DFT results

rhombohedral Li8GdO6 (R-3, rhombohedral) by DFT-r2SCAN => orbital-resolved DOS at EF for Gd 5d (eV⁻¹ per Gd atom) 0.017, orbital-resolved DOS at EF for Gd 4f (eV⁻¹ per Gd atom) 0.85, orbital-resolved DOS at EF for O 2p (eV⁻¹ per O atom) 1.06
orthorhombic Ba3Ru2Sn7 (Cmmm, orthorhombic) by DFT-r2SCAN => orbital-resolved DOS at EF for Ba 5d (eV⁻¹ per Ba atom) 0.48, orbital-resolved DOS at EF for Ru 4d (eV⁻¹ per Ru atom) 0.86, orbital-resolved DOS at EF for Sn 5s (eV⁻¹ per Sn atom) 0.046, orbital-resolved DOS at EF for Sn 5p (eV⁻¹ per Sn atom) 0.45
Y6As2P3Se (C2/m) by DFT-r2SCAN => orbital-resolved DOS at EF for Y 4d (eV⁻¹ per Y atom) 0.26, orbital-resolved DOS at EF for As 4s (eV⁻¹ per As atom) 0.001, orbital-resolved DOS at EF for As 4p (eV⁻¹ per As atom) 0.058, orbital-resolved DOS at EF for P 3p (eV⁻¹ per P atom) 0.047, orbital-resolved DOS at EF for Se 4p (eV⁻¹ per Se atom) 0.041
hexagonal TmPdSn (P-62m, hexagonal) by DFT-r2SCAN => orbital-resolved DOS at EF for Tm 5d (eV⁻¹ per Tm atom) 0.39, orbital-resolved DOS at EF for Pd 4d (eV⁻¹ per Pd atom) 0.13, orbital-resolved DOS at EF for Sn 5s (eV⁻¹ per Sn atom) 0.034, orbital-resolved DOS at EF for Sn 5p (eV⁻¹ per Sn atom) 0.27